Computed values

formula & symmetry & method & result \\
\hline
Y$_2$AlSn & Amm2 & r²SCAN & mean Bader basin volume (Y) 18.6 Å³; mean Bader basin volume (Al) 28.9 Å³; mean Bader basin volume (Sn) 39.5 Å³ \\
Sr2Pt4In3Sb & P-4m2 & r²SCAN & mean Bader basin volume (Sr) 19.5 Å³; mean Bader basin volume (Pt) 27.9 Å³; mean Bader basin volume (In) 19.8 Å³; mean Bader basin volume (Sb) 24.3 Å³ \\
Y$_4$IrTe$_2$S & P2/m & r²SCAN+rVV10 & mean Bader basin volume (Y) 16.0 Å³; mean Bader basin volume (Ir) 35.5 Å³; mean Bader basin volume (Te) 39.8 Å³; mean Bader basin volume (S) 28.9 Å³ \\
Ti$_8$Sn$_2$C$_3$N$_3$ & P$\bar{3}$m1 & r²SCAN & mean Bader basin volume (Ti) 8.8 Å³; mean Bader basin volume (Sn) 24.7 Å³; mean Bader basin volume (C) 12.8 Å³; mean Bader basin volume (N) 11.8 Å³ \\
CaRu$_2$SiP & I4mm & r²SCAN & mean Bader basin volume (Ca) 12.7 Å³; mean Bader basin volume (Ru) 18.6 Å³; mean Bader basin volume (Si) 14.1 Å³; mean Bader basin volume (P) 17.6 Å³ \\
LaScZn$_2$ & P4/mmm & r²SCAN & mean Bader basin volume (La) 25.2 Å³; mean Bader basin volume (Sc) 12.7 Å³; mean Bader basin volume (Zn) 25.4 Å³ \\
Ba$_2$NiNpS$_5$ & Cmc2$_1$ & r²SCAN+rVV10 & mean Bader basin volume (Ba) 25.8 Å³; mean Bader basin volume (Ni) 12.8 Å³; mean Bader basin volume (Np) 19.3 Å³; mean Bader basin volume (S) 29.3 Å³ \\
Ba2CaCeGd2Cu2Ti2O14 & P4mm & r²SCAN+U & mean Bader basin volume (O) 12.7 Å³ \\
LaMgSn2 & P4/mmm & r²SCAN & mean Bader basin volume (La) 24.0 Å³; mean Bader basin volume (Mg) 10.3 Å³; mean Bader basin volume (Sn) 36.8 Å³ \\
Sc6AgZn5 & Cmmm & r²SCAN & mean Bader basin volume (Sc) 12.3 Å³; mean Bader basin volume (Ag) 27.8 Å³; mean Bader basin volume (Zn) 24.7 Å³ \\
V & Fd$\bar{3}$m & r²SCAN & mean Bader basin volume (V) 13.8 Å³ \\
Mg4Cu2Ga5 & P2/m & r²SCAN & mean Bader basin volume (Mg) 6.2 Å³; mean Bader basin volume (Cu) 20.6 Å³; mean Bader basin volume (Ga) 24.2 Å³ \\
Ni$_{12}$Ga$_3$Ge & P4/mmm & r²SCAN & mean Bader basin volume (Ni) 11.0 Å³; mean Bader basin volume (Ga) 10.9 Å³; mean Bader basin volume (Ge) 12.3 Å³ \\
Sr3ZnGa3 & C2/m & r²SCAN & mean Bader basin volume (Sr) 22.1 Å³; mean Bader basin volume (Zn) 24.6 Å³; mean Bader basin volume (Ga) 34.4 Å³ \\
Ba$_2$Cu$_2$IrO$_6$ & C2/m & r²SCAN+U & mean Bader basin volume (Ba) 22.8 Å³; mean Bader basin volume (Cu) 12.2 Å³; mean Bader basin volume (Ir) 10.9 Å³; mean Bader basin volume (O) 12.6 Å³ \\
Co4GaAl3 & Pmmm & r²SCAN & mean Bader basin volume (Co) 16.2 Å³; mean Bader basin volume (Ga) 11.7 Å³; mean Bader basin volume (Al) 5.0 Å³ \\
Ta$_2$Ir$_2$Au & P4/mbm & r²SCAN & mean Bader basin volume (Ta) 12.7 Å³; mean Bader basin volume (Ir) 19.3 Å³; mean Bader basin volume (Au) 20.4 Å³ \\
Ce$_8$MnS$_{17}$ & C2/m & r²SCAN & mean Bader basin volume (Ce) 18.2 Å³; mean Bader basin volume (Mn) 9.8 Å³; mean Bader basin volume (S) 25.6 Å³ \\
RbMgNpBr$_6$ & P$\bar{3}$1c & r²SCAN+U & mean Bader basin volume (Rb) 30.5 Å³; mean Bader basin volume (Mg) 6.1 Å³; mean Bader basin volume (Np) 22.4 Å³; mean Bader basin volume (Br) 42.9 Å³ \\
BaMgIn$_2$Sn & Imm2 & r²SCAN & mean Bader basin volume (Ba) 30.3 Å³; mean Bader basin volume (Mg) 9.4 Å³; mean Bader basin volume (In) 34.2 Å³; mean Bader basin volume (Sn) 41.5 Å³ \\
K$_2$Sn$_2$Se$_5$ & C2/c & r²SCAN+rVV10 & mean Bader basin volume (K) 21.9 Å³; mean Bader basin volume (Sn) 19.3 Å³; mean Bader basin volume (Se) 36.9 Å³ \\
Sr$_2$Cu$_2$Ga$_3$ & C2/m & r²SCAN & mean Bader basin volume (Sr) 20.5 Å³; mean Bader basin volume (Cu) 18.8 Å³; mean Bader basin volume (Ga) 22.9 Å³ \\
BaSrIn$_2$Sn$_2$ & P6$_3$/mmc & r²SCAN & mean Bader basin volume (Ba) 31.0 Å³; mean Bader basin volume (Sr) 20.6 Å³; mean Bader basin volume (In) 31.7 Å³; mean Bader basin volume (Sn) 41.8 Å³ \\
Ti2NbPd & P4/mmm & r²SCAN & mean Bader basin volume (Ti) 11.5 Å³; mean Bader basin volume (Nb) 20.8 Å³; mean Bader basin volume (Pd) 21.9 Å³ \\